Simulation summary

r²SCAN predicts that BiInTe2 (R3m) has a total spin moment of 0.00 μB/formula unit.

r2SCAN+rVV10 predicts that LuN2Ti (P4/nmm) has a total spin moment of 0.00 μB/formula unit.

r2SCAN+U predicts that Mg2O6VW (P1) has a total spin moment of 3.0 μB/formula unit.

r2SCAN+rVV10 gives HIRb2Te (R3m) a total spin moment of 0.00 μB/formula unit.

r²SCAN predicts that CrCs2KO3 (P213) (remark: another spin order may be lower) has a total spin moment of 3.00 μB/formula unit.

r2SCAN+rVV10 gives O8VW2 (C2/m) (remark: the magnetic order is undecided) a total spin moment of 1.00 μB/formula unit.

r²SCAN gives Lu2S5Sc4Si (C2/m) a total spin moment of 0.00 μB/formula unit.

r²SCAN predicts that Cl2CsF2K (P4/mmm) has a total spin moment of 0.00 μB/formula unit.

r²SCAN gives AcGe2Ni (Cmcm) a total spin moment of 0.00 μB/formula unit.

r²SCAN gives F6NaNiTl2 (Fm-3m) (remark: another spin order may be lower) a total spin moment of 2.99 μB/formula unit.

PBEsol+SOC gives CCr2In (P63/mmc) (remark: other calculations of this phase find no net moment) a total spin moment of 1.26 μB/formula unit.

LDA gives MoSe6VW (Cm) a total spin moment of 0.00 μB/formula unit.

LDA gives Co2Ni4Pd (R-3m) (remark: another spin order may be lower) a total spin moment of 6.18 μB/formula unit.

r2SCAN+U predicts that Li6MnV2O6 (P-3m1) has a total spin moment of 0.00 μB/formula unit.

r²SCAN predicts that Cu2O5PtRu (P-1) has a total spin moment of 0.13 μB/formula unit.

PBE predicts that CuZn2O3 (C2) has a total spin moment of 0.00 μB/formula unit.

r²SCAN gives YMoO3 (Pnma) a total spin moment of 0.00 μB/formula unit.

MS0 predicts that CaIrO3-type Mn2O3 (remark: other calculations of this phase find no net moment) has a total spin moment of 8.00 μB/formula unit.

WC predicts that cubic Laves phase Fe2Zr has a total spin moment of 2.84 μB/formula unit.

r²SCAN gives GeHf6V2 (P63/mmc) a total spin moment of 0.00 μB/formula unit.

HSE06 gives Co4Fe2Mn2Pd (C2/m) (remark: another spin order may be lower) a total spin moment of 21.28 μB/formula unit.

r²SCAN predicts that C3HfTi2 (P-3m1) has a total spin moment of 0.00 μB/formula unit.

r2SCAN+rVV10 gives BiCsO2 (Pbcm) a total spin moment of 0.00 μB/formula unit.

r²SCAN gives Se8Sn2TaV (P-1) (remark: another spin order may be lower) a total spin moment of 1.81 μB/formula unit.